First-principles data

Compound & Space group & Method & Calculated band gap [eV] \\
\hline
BaCuB2O5 & #5 & HSE06 & 3.9 \\
PtRh3Al4 & Im-3m & HISS & 0.0 \\